| Compound | Symmetry | Case | Method | Result |
|---|---|---|---|---|
| HgRb2O2 (001) surface | I4/mmm, No. 139 | Rb-terminated, with O beneath, from the bulk band edges | DFT (r2SCAN) | conduction band minimum below the vacuum level 0.39 eV |
| HfZrB3 | Cmcm | - | DFT (r2SCAN) | Hf 5d orbital occupancy per atom 3.0; centre of gravity of the occupied Hf 5d states with respect to the Fermi energy -2.18 eV; Zr 4d orbital occupancy per atom 2.9; centre of gravity of the occupied Zr 4d states with respect to the Fermi energy -3.24 eV; B 2p orbital occupancy per atom 2.5; centre of gravity of the occupied B 2p states with respect to the Fermi energy -3.98 eV |
| TaK2F8 | P-1, No. 2 | - | DFT (r2SCAN) | SOC-corrected cohesive energy 4.55 eV/atom |
| CuAgLiBr4 | Imma, No. 74 | - | r2SCAN+rVV10 | effective mass of electrons 0.77 m₀ |